Q: What does r2SCAN give for pyrochlore lutetium pyrogermanate (temp. 600 K)?
A: The frequency below which heat is carried (50%) is 65 cm-1 and the frequency below which heat is carried (90%) is 325 cm-1.

Task: estimate the r2SCAN result for CaHf4S8 (R-3m).
Answer: width of hyperbolic range 0.82 eV and mean interband ε2 from 800 to 2500 nm 1.3

Task: estimate the HSE06 result for a C-on-O substitution next to a C-on-O substitution in β-gallium oxide (C2/m, #12) (remark: C_O–C_O(+6) may not be converged; the host may rearrange around C_O–C_O(+6)).
Answer: metastable transition level above valence band (+6/+5) 0.88 eV and metastable transition level below conduction band (+6/+5) 3.30 eV

Task: estimate the r2SCAN result for Zr$_{3}$Se (I$\bar{4}$, #82).
Answer: elastic constant (C11) 188 GPa, elastic constant (C12) 85.2 GPa, elastic constant (C13) 72.7 GPa, elastic constant (C33) 215 GPa, elastic constant (C44) 45.1 GPa and elastic constant (C66) 62.1 GPa

Task: estimate the r2SCAN result for ScMnZn$_{11}$ (C2/m, #12).
Answer: electrons per atom (filled shells, Sc 3d) 2.3, band centre from the Fermi level (filled shells, Sc 3d) -1.60 eV, electrons per atom (filled shells, Mn 3d) 5.8, band centre from the Fermi level (filled shells, Mn 3d) -3.06 eV, electrons per atom (filled shells, Zn 3d) 10 and band centre from the Fermi level (filled shells, Zn 3d) -7.80 eV

Q: What does PBEsol give for a (010)-oriented surface of Sn$_{2}$BiSbSe$_{5}$ (Cm, #8) (thickness t = 5.8 Å)?
A: The surface electron affinity is 3.68 eV.

Task: estimate the PBEsol result for Mg$_{3}$P$_{2}$O$_{8}$ (Cmce, #64) (-2% isotropic strain within the (001) plane).
Answer: energy relative to the unstrained cell 6.981 meV/atom and mean in-plane stress, positive in tension -5.542 GPa

Task: estimate the r2SCAN result for YMg$_{2}$Rh$_{4}$Sn (R$\bar{3}$m, #166).
Answer: field gradient Vzz (Y) 0.50 ×10²¹ V/m², field gradient's asymmetry (Y) 0.00, field gradient Vzz (Mg) 0.06 ×10²¹ V/m², field gradient's asymmetry (Mg) 0.00, quadrupole coupling size (Mg) 0.305 MHz and highest NQR line (Mg) 0.091 MHz

Task: estimate the r2SCAN result for TaMnCoRu (F$\bar{4}$3m, #216).
Answer: formation energy -0.31 eV/atom

Task: estimate the r2SCAN+rVV10 with HSE06 band edges result for Pm-3m NiAl(111) on Cmc21 Si2N2O(110), fit 2 (remark: this method failed a lab check: a barrier's change between two metals on one substrate).
Answer: electron barrier 3.51 eV and hole barrier 3.14 eV

Q: What does r2SCAN give for Ca$_{3}$Rh$_{2}$Sn$_{7}$ (Cmmm, #65)?
A: The states at the Fermi level is 0.47 per eV per atom.

Task: estimate the r2SCAN result for ScHf$_{3}$ (P6$_{3}$/mmc, #194).
Answer: resistivity times mean free path along worst axis 21.1 ×10⁻¹⁶ Ω m²